{"compound": "CsAgNpS3", "space_group": "Cmcm", "method": "r2SCAN+rVV10 and HSE06", "static dielectric constant": 10}
{"compound": "cubic ZrZn2O4", "space_group": "Fd-3m", "method": "DFT (PBEsol)", "static dielectric constant": 14}